Calculations on PbPd2Lu2 in P4/mbm, #127 with PET-OMat-S (machine-learned potential) yield a unit cell volume of 217.3 Å³ and a number of atoms in the cell of 10.
With r2SCAN+rVV10, we obtain for MnNb2Te6 in C2/m a unit cell volume of 479.9 Å³, a number of formula units Z of 2 and a volume per atom of 26.66 Å³.
Calculations on ordered GaTe0.5S0.5 in R3m, #160 with rev-vdW-DF2 yield a unit cell volume (hexagonal axes) of 314.9 Å³, a number of atoms in the cell of 12 and a volume per atom of 26.24 Å³.
With PET-OMat-S (machine-learned potential), we obtain for MnCaCs2Br6 in P-3m1, #164 a unit cell volume (Z = 1) of 377.4 Å³.